1. AgZn2AlSe4 (I-42m): r2SCAN maximum longitudinal piezoelectric stress coefficient 0.08 C/m², effective d_33 along the optimum direction 1.3 pC/N, largest piezoelectric shear constant d 3.1 pC/N, magnitude of the piezoelectric charge constant under hydrostatic pressure 0.0 pC/N, maximum longitudinal piezoelectric voltage coefficient g_33* 15.4 mV m/N, largest electromechanical coupling k_t² 0.1 %
2. AgZn2AlS4 (I-42m): r2SCAN maximum longitudinal piezoelectric stress coefficient 0.20 C/m², effective d_33 along the optimum direction 2.5 pC/N, largest piezoelectric shear constant d 5.2 pC/N, magnitude of the piezoelectric charge constant under hydrostatic pressure 0.0 pC/N, maximum longitudinal piezoelectric voltage coefficient g_33* 34.0 mV m/N, largest electromechanical coupling k_t² 0.4 %
3. Ca4SbAsO (I4mm): r2SCAN maximum longitudinal piezoelectric stress coefficient 0.88 C/m², effective d_33 along the optimum direction 11.4 pC/N, largest piezoelectric shear constant d 10.6 pC/N, magnitude of the piezoelectric charge constant under hydrostatic pressure 6.6 pC/N, maximum longitudinal piezoelectric voltage coefficient g_33* 78.3 mV m/N, largest electromechanical coupling k_t² 6.0 %
4. Eu4OCl6 (P6_3mc): r²SCAN+rVV10 and HSE06 maximum longitudinal piezoelectric stress coefficient 0.22 C/m², effective d_33 along the optimum direction 6.0 pC/N, largest piezoelectric shear constant d 7.3 pC/N, magnitude of the piezoelectric charge constant under hydrostatic pressure 1.4 pC/N, maximum longitudinal piezoelectric voltage coefficient g_33* 78.6 mV m/N, largest electromechanical coupling k_t² 1.1 %